Formula  Space group  Functional  Result
tetragonal Cu8Sb  I4/mmm  r2SCAN  unscreened Drude plasma frequency ħω_p 7.06 eV; lowest of the three principal unscreened plasma energies 6.95 eV; energy of the lowest plasmon mode 13.31 eV; −Re(ε)/Im(ε) at a wavelength of 633 nm 1.3; fraction of incident sunlight absorbed by an opaque specimen 24 %; luminous transmittance of a 10 nm thick film 36 %
orthorhombic Y2AuGe3  Fmmm  r2SCAN  unscreened Drude plasma frequency ħω_p 3.14 eV; lowest of the three principal unscreened plasma energies 2.62 eV; energy of the lowest plasmon mode 15.30 eV; fraction of incident sunlight absorbed by an opaque specimen 45 %; luminous transmittance of a 10 nm thick film 20 %; hyperbolic window width 0.00 eV
tetragonal Ca4Mg3Zn  P4/mmm  r2SCAN  unscreened Drude plasma frequency ħω_p 5.29 eV; energy of the lowest plasmon mode 10.25 eV; −Re(ε)/Im(ε) at a wavelength of 633 nm 0.69; fraction of incident sunlight absorbed by an opaque specimen 30 %; luminous transmittance of a 10 nm thick film 41 %; hyperbolic window width 0.00 eV
Zr6Ru5Zn  Immm  r2SCAN  unscreened Drude plasma frequency ħω_p 3.25 eV; lowest of the three principal unscreened plasma energies 3.00 eV; energy of the lowest plasmon mode 12.86 eV; fraction of incident sunlight absorbed by an opaque specimen 44 %; luminous transmittance of a 10 nm thick film 22 %; hyperbolic window width 0.00 eV
orthorhombic Ti4Ru3Cu  Pmmm  r2SCAN  unscreened Drude plasma frequency ħω_p 3.98 eV; lowest of the three principal unscreened plasma energies 3.33 eV; energy of the lowest plasmon mode 12.65 eV; fraction of incident sunlight absorbed by an opaque specimen 44 %; luminous transmittance of a 10 nm thick film 16 %; hyperbolic window width 0.00 eV
TiTaW3  Cm  r2SCAN  unscreened Drude plasma frequency ħω_p 4.40 eV; lowest of the three principal unscreened plasma energies 4.25 eV; energy of the lowest plasmon mode 23.75 eV; −Re(ε)/Im(ε) at a wavelength of 633 nm 0.06; fraction of incident sunlight absorbed by an opaque specimen 36 %; luminous transmittance of a 10 nm thick film 20 %
Ca2MgAg  Amm2  r2SCAN  unscreened Drude plasma frequency ħω_p 4.94 eV; lowest of the three principal unscreened plasma energies 4.53 eV; energy of the lowest plasmon mode 9.51 eV; −Re(ε)/Im(ε) at a wavelength of 633 nm 2.3; fraction of incident sunlight absorbed by an opaque specimen 20 %; luminous transmittance of a 10 nm thick film 54 %
orthorhombic MgCu5Al7  Imm2  r2SCAN  unscreened Drude plasma frequency ħω_p 5.28 eV; lowest of the three principal unscreened plasma energies 4.96 eV; energy of the lowest plasmon mode 15.76 eV; −Re(ε)/Im(ε) at a wavelength of 633 nm 0.18; fraction of incident sunlight absorbed by an opaque specimen 28 %; luminous transmittance of a 10 nm thick film 10 %
tetragonal La2RhPt4Sn3  P-4m2  r2SCAN  unscreened Drude plasma frequency ħω_p 3.13 eV; lowest of the three principal unscreened plasma energies 2.20 eV; energy of the lowest plasmon mode 13.37 eV; −Re(ε)/Im(ε) at a wavelength of 633 nm 0.03; fraction of incident sunlight absorbed by an opaque specimen 44 %; luminous transmittance of a 10 nm thick film 30 %
TcIr  P-6m2  r2SCAN  unscreened Drude plasma frequency ħω_p 7.97 eV; lowest of the three principal unscreened plasma energies 7.81 eV; fraction of incident sunlight absorbed by an opaque specimen 32 %; luminous transmittance of a 10 nm thick film 6 %; hyperbolic window width 0.00 eV; absorptive part ε2 of the interband dielectric function averaged from 800 to 2500 nm 29
Y2Pd4AlGe3  P-4m2  r2SCAN  unscreened Drude plasma frequency ħω_p 4.80 eV; lowest of the three principal unscreened plasma energies 3.99 eV; energy of the lowest plasmon mode 14.86 eV; −Re(ε)/Im(ε) at a wavelength of 633 nm 0.33; fraction of incident sunlight absorbed by an opaque specimen 39 %; luminous transmittance of a 10 nm thick film 37 %
NiScS2  P3m1  r2SCAN  unscreened Drude plasma frequency ħω_p 3.08 eV; lowest of the three principal unscreened plasma energies 2.31 eV; energy of the lowest plasmon mode 1.22 eV; width of the transparency window above the plasmon 0.17 eV; fraction of incident sunlight absorbed by an opaque specimen 62 %; luminous transmittance of a 10 nm thick film 42 %
orthorhombic Mg2Ni2Ge  Immm  r2SCAN  unscreened Drude plasma frequency ħω_p 5.45 eV; lowest of the three principal unscreened plasma energies 3.23 eV; energy of the lowest plasmon mode 15.93 eV; −Re(ε)/Im(ε) at a wavelength of 633 nm 0.32; fraction of incident sunlight absorbed by an opaque specimen 39 %; luminous transmittance of a 10 nm thick film 37 %
LaCoAl6  P4/mmm  r2SCAN  unscreened Drude plasma frequency ħω_p 4.28 eV; lowest of the three principal unscreened plasma energies 3.51 eV; energy of the lowest plasmon mode 14.57 eV; fraction of incident sunlight absorbed by an opaque specimen 41 %; luminous transmittance of a 10 nm thick film 19 %; hyperbolic window width 0.00 eV
Sr2BiF2  I4/mmm  r2SCAN  unscreened Drude plasma frequency ħω_p 4.35 eV; lowest of the three principal unscreened plasma energies 0.04 eV; energy of the lowest plasmon mode 2.57 eV; width of the transparency window above the plasmon 1.15 eV; −Re(ε)/Im(ε) at a wavelength of 633 nm 1.6; fraction of incident sunlight absorbed by an opaque specimen 43 %
LaMgPd2Zn2  P-3m1  r2SCAN  unscreened Drude plasma frequency ħω_p 4.71 eV; lowest of the three principal unscreened plasma energies 3.58 eV; energy of the lowest plasmon mode 11.29 eV; −Re(ε)/Im(ε) at a wavelength of 633 nm 0.82; fraction of incident sunlight absorbed by an opaque specimen 34 %; luminous transmittance of a 10 nm thick film 37 %